{"compound": "Sr2LuSbO6", "space_group": "C2/m", "method": "MACE-MPA-0 (machine-learned potential)", "unit cell volume [Å³]": 280.6, "number of atoms in the cell": 20}
{"compound": "K2Ta2SeS3", "space_group": "P3m1", "method": "r²SCAN", "conventional cell volume [Å³]": 164.4, "number of atoms in the cell": 8}
{"compound": "MgGa₂ intermetallic", "space_group": "P6̄2m, hexagonal", "method": "LDA", "conventional cell volume [Å³]": 107.6, "number of formula units Z": 2}
{"compound": "FeIr₂Al₃ intermetallic", "space_group": "P4/mmm, tetragonal", "method": "PBEsol", "unit-cell volume (6 atoms) [Å³]": 76.15}
{"compound": "Ti2MoZn", "space_group": "Fm-3m", "method": "r²SCAN", "cell volume (16 atoms) [Å³]": 247.7}
{"compound": "silver palladium germanide Ag₄Pd₄Ge", "space_group": "I4/mmm, tetragonal", "method": "PBEsol", "volume of the unit cell [Å³]": 278.3, "number of formula units Z": 2, "volume per atom [Å³]": 15.46}
{"compound": "NbCoRuSi2", "space_group": "I-4m2", "method": "HSE12", "unit cell volume [Å³]": 135.2, "number of formula units Z": 2}
{"compound": "palladium indium antimonide Pd₅InSb", "space_group": "P4/mmm, tetragonal", "method": "r²SCAN+rVV10", "cell volume V (7 atoms) [Å³]": 119.4, "volume per atom [Å³]": 17.05}
{"compound": "Ti₅NbGa₄ intermetallic", "space_group": "P4/mmm, tetragonal", "method": "r²SCAN", "volume of the conventional unit cell [Å³]": 160.7, "number of atoms in the cell": 10}
{"compound": "Au₂Cu intermetallic", "space_group": "P3̄m1, trigonal", "method": "EAM (force field)", "cell volume V [Å³]": 46.40, "number of formula units Z": 1}
{"compound": "LaNiGa intermetallic", "space_group": "P6̄m2, hexagonal", "method": "optPBE-vdW", "volume of the unit cell (Z = 1) [Å³]": 65.19}
{"compound": "fluorite-type PtSn2", "space_group": "Fm-3m", "method": "PET-OMAD-S (machine-learned potential)", "unit cell volume (12 atoms) [Å³]": 268.2}
{"compound": "Hf3Mn2Pd", "space_group": "P4/mmm", "method": "PBEsol", "unit cell volume (Z = 1) [Å³]": 95.73}
{"compound": "ScAl₂B₅N₈", "space_group": "P3m1, trigonal", "method": "r²SCAN+D3(BJ)-ATM", "unit cell volume [Å³]": 173.1, "number of formula units Z": 1}
{"compound": "scandium gallium telluride Sc₈GaTe₃", "space_group": "Pm, monoclinic", "method": "r²SCAN", "conventional cell volume (Z = 3) [Å³]": 842.0, "volume per atom [Å³]": 23.39}
{"compound": "ordered Hf₀.₅Ti₁.₅CrSi₂", "space_group": "Amm2, orthorhombic", "method": "r²SCAN", "unit-cell volume (20 atoms) [Å³]": 290.3, "volume per atom [Å³]": 14.52}
{"compound": "TaPt₂S₅Te", "space_group": "Cm, monoclinic", "method": "BEEF-vdW", "conventional cell volume (18 atoms) [Å³]": 406.5}
{"compound": "NbIr₂Al intermetallic", "space_group": "Fm3̄m, cubic", "method": "PET-OMAD-S (machine-learned potential)", "unit cell volume [Å³]": 239.4, "number of formula units Z": 4}
{"compound": "WC-type tantalum nitride", "method": "PET-OMAD-S (machine-learned potential)", "conventional cell volume [Å³]": 21.26, "number of formula units Z": 1}
{"compound": "NaCuPO4", "space_group": "P21/c", "method": "r²SCAN+U", "cell volume [Å³]": 305.8, "number of atoms in the cell": 28}
{"compound": "ordered Rb₂Te₀.₅Se₀.₅", "space_group": "P4/mmm, tetragonal", "method": "PBEsol", "unit-cell volume [Å³]": 275.5, "number of atoms in the cell": 6}
{"compound": "Sc₃Ni₂Ga intermetallic", "space_group": "P4/mmm, tetragonal", "method": "r²SCAN+rVV10", "unit cell volume (Z = 1) [Å³]": 98.72}
{"compound": "arsenic", "space_group": "P4₂/mnm, tetragonal", "method": "CHGNet 0.3.0+D3(BJ) (machine-learned potential)", "cell volume V (4 atoms) [Å³]": 84.19}
{"compound": "paramontroseite vanadium dioxide", "space_group": "Pnma, orthorhombic", "method": "r²SCAN+U", "unit cell volume (12 atoms) [Å³]": 128.9}